With DFT-r2SCAN, we obtain for PdRuSr2N (space group P4/mmm) a formation energy of -0.46 eV per atom.
Calculations on ZnRhTi2 (space group Fm-3m) with optPBE-vdW yield a formation energy of -0.41 eV per atom.
Calculations on HgMgS2 (space group R3m) with DFT-r2SCAN yield a formation energy of -0.91 eV per atom.
Calculations on Y3MgO (space group Pm-3m) with DFT-PBEsol yield a formation energy of -1.29 eV per atom.
Calculations on Pd2PtTe3Se3 (space group P3m1) with DFT-PBEsol yield a formation energy of -0.37 eV per atom.
With DFT-PBEsol, we obtain for Zr2NS (space group P6_3/mmc) a formation energy of -1.82 eV per atom.
With DFT-r2SCAN, we obtain for Ce2Ir3Si5 (space group Ibam) a formation energy of -1.04 eV per atom.
With revTPSS, we obtain for CaMgSeS (space group Amm2) a formation energy of -1.72 eV per atom.
With r2SCAN+rVV10, we obtain for Cd2RbCsSb2 (space group P4mm) a formation energy of -0.51 eV per atom.
With HSE06+D3, we obtain for lithium gallium diselenide (space group Pna2_1) a formation energy of -1.05 eV per atom.
Calculations on Ti4IrCu (space group P4/mmm) with DFT-r2SCAN yield a formation energy of -0.43 eV per atom.
With DFT-r2SCAN, we obtain for Nb5Se4 (space group I4/m) a formation energy of -0.80 eV per atom.
With r2SCAN+rVV10, we obtain for C10H6CuN4NiS4 (space group P4_2/mmc) a formation energy of 0.12 eV per atom.
With r2SCAN+rVV10, we obtain for Cs2Sb4S7 (space group P2_1/c) a formation energy of -0.69 eV per atom.
With DFT-r2SCAN, we obtain for Ni5Sn (space group Cmmm) (remark: doubtful: it includes the strain energy of another functional's geometry) a formation energy of -0.02 eV per atom.
Calculations on IrZr6C4 (space group Cmcm) with DFT-r2SCAN yield a formation energy of -0.95 eV per atom.